First-principles data

Calculations on Li₂Mg₁₀N₃F₁₃ [I4/mmm] with derived from HSE06, and from the study of self-trapping (r²SCAN+rVV10, with the carrier's self-interaction removed) yield a calculated Eg − STH level depth of 1.77 eV.